formula  symmetry  system  functional  theoretical bandgap energy [eV]
BaLaAuGa  F-43m, no. 216  -  MS-PBEl  0.00
BaTi2Nb2O6  P4/mmm, no. 123  -  HSE06  0.00
Sr2Al2GeO7  P21, no. 4  -  HSE06  5.38
Cu2AlBS4  I-4, no. 82  -  HSE06  3.00
KClF6  R-3, no. 148  +2.25% uniaxial strain along [11-20]  HSE06  4.41
La2PdAs2  P63/mmc, no. 194  at 1.5 GPa  TASK  0.00
Sn3AsTe2  I4/mmm, no. 139  -  r²SCAN+rVV10  0.00
Ce3TaO6Br3  P63/m  -  r²SCAN+U  0.00
Zn16SnGe8Si7N32  P1  -  r²SCANh  3.69
orthorhombic perovskite ScAlO3  -  -  DD-PBE0  7.32
SrAm2Ti2O7  I4/mmm, no. 139  -  HSE06  0.66
RbYbSb  P4/nmm, no. 129  -  r²SCAN+rVV10  0.20